First-principles data

RuCr₃Mo₂Mn₂ in Pmmm, No. 47, under 9 GPa
functional: DFT-LDA
electronic DOS in a window of about ±0.2 eV centered on the Fermi energy: 1.135 states/eV per atom
electron spin polarization in an energy window around EF: 18.43 %
largest local magnetic moment (spin contribution): 2.284 Bohr magnetons

Al₂Ir₆B in Fm3̄m, No. 225
functional: HSE06 hybrid DFT
electronic DOS in a window of about ±0.2 eV centered on the Fermi energy: 0.344 states/eV per atom

Pt₂HfSi₂ in I4/mmm, No. 139
functional: optB88-vdW
electronic DOS in a window of about ±0.2 eV centered on the Fermi energy: 0.504 states/eV per atom

Sc₂AsSe in P6₃/mmc, No. 194
functional: rev-vdW-DF2
electronic DOS in a window of about ±0.2 eV centered on the Fermi energy: 0.509 states/eV per atom

IrNiCuAl in F-43m, (110) surface, 6.2 Å film
functional: DFT (PBEsol)
electronic DOS in a window of about ±0.2 eV centered on the Fermi energy: 0.958 states/eV per atom

AgBaCl₆ in R3̄m, No. 166
functional: DFT-LDA
electronic DOS in a window of about ±0.2 eV centered on the Fermi energy: 0.451 states/eV per atom

rock salt indium(III) phosphide, +0.5% (110) biaxial strain
functional: vdW-DF-C09
electronic DOS in a window of about ±0.2 eV centered on the Fermi energy: 0.563 states/eV per atom
Fermi-surface average of vF: 7.341 10⁵ m/s
strain energy Es: 0.520 meV per atom
mean in-plane stress (negative in compression): 0.759 GPa

NbHf₃CN₃ in I4mm, No. 107
functional: DFT-LDA
electronic DOS in a window of about ±0.2 eV centered on the Fermi energy: 0.274 states/eV per atom

SnInCu₆ in P6̄m2, No. 187, +1.5% (0001) biaxial strain
functional: LDA (VWN)
electronic DOS in a window of about ±0.2 eV centered on the Fermi energy: 0.312 states/eV per atom

Ga₄N₂PSb in Amm2, No. 38
functional: HSE06 hybrid DFT
electronic DOS in a window of about ±0.2 eV centered on the Fermi energy: 0.095 states/eV per atom

Mn₃B₂ in P4/mbm, No. 127, (101) slab, film thickness 7.7 Å
functional: AM05
electronic DOS in a window of about ±0.2 eV centered on the Fermi energy: 0.933 states/eV per atom
electron spin polarization in an energy window around EF: 13.29 %
largest local magnetic moment (spin contribution): 3.190 Bohr magnetons

InV₂ in I4/mmm, No. 139, -2% (001) biaxial strain
functional: N12
electronic DOS in a window of about ±0.2 eV centered on the Fermi energy: 0.690 states/eV per atom
Fermi-surface average of vF: 3.569 10⁵ m/s
strain energy Es: 10.61 meV per atom
mean in-plane stress (negative in compression): -5.418 GPa